- BaPbLu4O8 (space group Amm2), +3% biaxial strain in the (001) plane, other dimensions held: r2SCAN (remark: without LO-TO splitting) maximum zone-center phonon frequency (no LO-TO splitting) 533 cm-1
- C12H14Ru (space group P212121, No. 19): rVV10 (remark: without LO-TO splitting) maximum zone-center phonon frequency (no LO-TO splitting) 3116 cm-1
- Cu2MoO5 (space group C2/m, No. 12): r2SCAN (remark: without LO-TO splitting) maximum zone-center phonon frequency (no LO-TO splitting) 933 cm-1
- TaPt2S3Se3 (space group P3m1, No. 156), [1-100] axis strained uniaxially by -1.6%: r2SCAN+D3(BJ) (remark: without LO-TO splitting) maximum zone-center phonon frequency (no LO-TO splitting) 342 cm-1